When BaCuSb3 (Cmcm, No. 63) is calculated with r²SCAN+rVV10, the electronic DOS at the Fermi energy is 0.42 per eV per atom.
We ran r2SCAN on Zr4CN3 (Pmmm, No. 47) and found that its lattice parameter along the a axis is 3.267 Å, its unit-cell edge length b is 4.608 Å, its c-axis length is 6.544 Å, its calculated density is 7.062 g/cc and its mean nearest-neighbor separation is 2.296 Å.
We ran r2SCAN on Ti2NiPdGe2 (Pm, No. 6) and found that its ΔE_hull is 48 meV per atom, its cohesive energy per atom is 5.01 eV per atom and its calculated density is 7.01 g/cc.
We ran r²SCAN+U on TiIrF5 (P4/nmm, No. 129) and found that its mean atomic volume is 12.4 Å³ per atom.
We ran r²SCAN with spin–orbit coupling on V2RuGa (Immm, No. 71) and found that its μ_orb of V (spins ∥ a) is -0.008 μ_B.
We ran rev-vdW-DF2 on C6NH6Br3 (P2_1/m, No. 11) (-3% biaxial (001) strain at constant perpendicular cell length) and found that its theoretical band gap Eg is 3.26 eV.
When SrBe2N2 (I4/mcm, No. 140) is calculated with an optimally tuned hybrid (PBE-based, with a spin-orbit correction), the theoretical difference between the minimum direct gap and the fundamental gap with the optimally tuned hybrid functional is 0.13 eV.
When Cs2Mo7O22 (C2/c, No. 15) is calculated with r2SCAN, the G is 16.1 GPa, the tensile modulus is 39.2 GPa, the Poisson's ratio is 0.22, the calculated density is 4.37 g/cc, the bulk modulus B is 17.9 GPa and the universal elastic anisotropy (AU) is 3.3.
When Co5NiPt2 (Pbam, No. 55) is calculated with r2SCAN, the formation energy is -0.08 eV per atom.
We ran HSE06 on the (11-1) surface of CaCuP4O12 (C2/c) (ending in O (out of PO) over half a plane of P, 3 O, P (out of PO) and O, from the bulk band edges) and found that its surface ionization potential is 10.05 eV.
We ran r2SCAN on Y4V2Zn3C3 (C2/c) and found that its resistivity–mean free path product along the worst axis is 55.1 ×10⁻¹⁶ Ω m².
When Ba2Ag2SbAs (P-6m2, No. 187) is calculated with r²SCAN+rVV10, the G is 31.3 GPa, the tensile modulus is 77.5 GPa, the Poisson's ratio is 0.24, the calculated density is 6.50 g/cc, the bulk modulus B is 46.9 GPa and the universal elastic anisotropy (AU) is 0.28.
When a Pt3Si (110) (C2/m)/ZnSiO3 (110) (C2/c) stack is calculated with r²SCAN+rVV10 with HSE06 band edges (remark: this method failed a lab check: a barrier's change between two metals on one substrate), the Schottky barrier to the conduction band is 2.45 eV and the Schottky barrier to the valence band is 3.10 eV.
When cobalt(III) fluoride (Pm-3m, No. 221) is calculated with r2SCAN (remark: doubtful), the bulk elastic modulus is 118 GPa.
We ran r2SCAN on La2Ag2In (Cmmm) and found that its occupation n_5d per La atom is 2.2, its centroid of the occupied La 5d PDOS (EF = 0) is -1.94 eV, its occupation n_4f per La atom is 0.2, its centroid of the occupied La 4f PDOS (EF = 0) is -1.40 eV, its occupation n_4d per Ag atom is 9.7 and its centroid of the occupied Ag 4d PDOS (EF = 0) is -5.20 eV.
When P4/nmm LaOF(100) on Pnma SrY2O4(001) is calculated with r²SCAN+rVV10 with HSE06 band edges, the valence band offset Ev(LaOF) − Ev(SrY2O4) is -0.55 eV and the conduction band offset Ec(LaOF) − Ec(SrY2O4) is 0.55 eV.
We ran r2SCAN on the (10-10) surface of Sc3GaO (P6_3/mmc, No. 194) (d_slab = 10.5 Å) and found that its theoretical band gap Eg is 0.00 eV.
When Te-Ge-Sb-Ag glass (23 at.% Ge, 11 at.% Sb and 10 at.% Ag, balance Te) is calculated with r²SCAN+rVV10 (remark: a learned potential made the glass; this method failed its lab check; its conductivities tend to be low), the thermal conductivity (Allen-Feldman, 300 K) is 0.157 W/(m·K) and the thermal diffusivity (300 K) is 0.122 mm²/s.
We ran PET-OMat-S+D3(BJ) (machine-learned potential) on Sc2GeS4 (R-3m) and found that its arithmetic mean of the Voigt and Reuss shear moduli is 13.21 GPa, its VRH Young's modulus is 35.12 GPa, its C11 is 88.26 GPa, its C12 is 36.44 GPa, its C13 is 11.58 GPa and its C33 is 42.84 GPa.
We ran HSE06 on LiCo4AlO8 (F-43m, No. 216) (temperature: 300) and found that its HSE06 κph(300 K) along the crystallographic c axis from the Peierls–Boltzmann equation is 77.49 W/(m·K).
We ran r2SCAN on Mg3Rh4Ge (P4/mmm, No. 123) and found that its C11 is 272 GPa, its C12 is 92.7 GPa, its C13 is 98.6 GPa, its C33 is 243 GPa, its C44 is 85.1 GPa and its C66 is 79.4 GPa.
We ran PET-OMat-S (machine-learned potential) on Ni5SiP (P4/mmm, No. 123) and found that its formation energy is -0.49 eV per atom.
We ran SevenNet-l3i5 (machine-learned potential) on HgBe3S3Te (R3m, No. 160) and found that its mean atomic volume is 20.5 Å³ per atom.
We ran r2SCAN on NaCaAsO4 (Pnma) and found that its ΔE_hull is 0.0 meV per atom, its cohesive energy per atom is 4.79 eV per atom and its calculated density is 3.37 g/cc.